Calculations on RbLiZnF₆ in P312, trigonal with WC yield an elastic stiffness constant C12 of 25.89 GPa.

With r2SCAN meta-GGA, we obtain for CoPtAs in F-43m, cubic (constrained to the CoNiAs lattice) an elastic stiffness constant C12 of 355.2 GPa, an elastic stiffness constant C44 of 71.81 GPa, a largest atomic spin magnetic moment of 0.441 μ_B, an isotropic Poisson ratio (VRH) of 0.447, a longitudinal wave speed c_L in a polycrystal of 5.453 km/s and a transverse sound velocity v_t of the polycrystalline aggregate of 1.685 km/s.